Simulation summary

## wolfram
vdW-DF2 results
cell volume V (2 atoms): 34.06 Å³

## SrMgZnCuSi<sub>2</sub> (space group C2/m, monoclinic)
r2SCAN meta-GGA results
cell volume V (24 atoms): 457.1 Å³
volume per atom: 19.05 Å³

## KBaPb2Hf2TiTaS12 (space group P-1)
r2SCAN meta-GGA results
cell volume V (Z = 2): 936.4 Å³

## SnZr<sub>2</sub>Se<sub>3</sub>Te<sub>3</sub> (space group P3m1, trigonal)
r2SCAN+rVV10 results
cell volume V: 256.5 Å³
number of atoms in the cell: 9

## Ge<sub>4</sub>SSe<sub>3</sub> (space group P4/mmm, tetragonal)
GGA-PBEsol results
cell volume V: 166.9 Å³
number of formula units Z: 1

## PrSbTe (space group P4/nmm, tetragonal)
GGA-PBEsol results
cell volume V (Z = 2): 169.8 Å³

## MgCdPb<sub>2</sub>P<sub>4</sub> (space group I-4, tetragonal)
PET-OMat-S+D3(BJ) (machine-learned potential) results
cell volume V: 422.1 Å³
number of atoms in the cell: 16

## Cs2AgScCl6 (space group P4/mmm)
PET-MAD-S 1.6 (machine-learned potential) results
cell volume V (Z = 1): 296.5 Å³

## Ba<sub>2</sub>NbTiO<sub>6</sub> (space group P4/mmm, tetragonal)
GGA-PBEsol results
cell volume V (10 atoms): 131.5 Å³

## Si<sub>2</sub>GeO<sub>6</sub> (space group C222, orthorhombic)
WC results
cell volume V: 263.6 Å³
number of formula units Z: 2
volume per atom: 14.65 Å³

## Na2UF6 (space group P-3, trigonal)
r2SCAN+U results
cell volume V: 229.7 Å³
number of atoms in the cell: 18

## W<sub>3</sub>MnCo<sub>4</sub>B<sub>4</sub> (space group Pm, monoclinic)
r2SCAN meta-GGA results
cell volume V: 118.6 Å³
number of formula units Z: 1